Simulation summary

Within DFT-r2SCAN, dilute-limit Ta incorporation in GaN₄Ti₈ (I4/m, tetragonal) is found to have a ΔH_sol(Ta) of -0.21 eV, a solution enthalpy ΔH_sol of Ta at the solid solubility limit of -0.21 eV and a Ta impurity relaxation volume Ω_rel of 3.0 Å3.